With r2SCAN+rVV10, we obtain for cadmium dichloride (CdCl2) [R-3m] a Bader partial charge averaged over Cd sites of 1.21 e and a Bader partial charge averaged over Cl sites of -0.61 e.
Calculations on SrCa2PbCl8 [P2/m] with r2SCAN shifted to the HSE06 gap with spin–orbit coupling yield a long-wavelength limit of the optical refractive index n_∞ of 1.77, an electronic dielectric constant of 3.12, a refractive index n (λ = 589 nm) of 1.80, a long-wavelength refractive-index anisotropy of 0.032, a birefringence (λ = 589 nm) of 0.034 and a V-number of 28.